Calculated properties

Q: What does hybrid DFT (HSE06) give for a (311) slab of double perovskite AlSr2SbO6 (terminated by half a plane of Sb, with SrO3 beneath, from the bulk band edges)?
A: The surface ionization energy is 6.15 eV.

Q: What does DFT (r2SCAN) give for CeAsSe (space group Pnma, no. 62)?
A: The electrons per atom (filled shells, Ce 5d) is 1.9, the electrons per atom (filled shells, Ce 4f) is 1.2, the band centre from the Fermi level (filled shells, Ce 4f) is -0.41 eV, the electrons per atom (filled shells, As 4s) is 1.6, the band centre from the Fermi level (filled shells, As 4s) is -10.83 eV and the electrons per atom (filled shells, As 4p) is 3.4.

Q: What does PET-OMat-S (machine-learned potential) give for Pd2Ge (space group P6_3/mmc, no. 194)?
A: The energy of formation is -0.41 eV per atom.

Task: estimate the r2SCAN+U result for BiMnWO6 (space group Cc).
Answer: energy above hull 47 meV/atom and density 7.68 g/cm³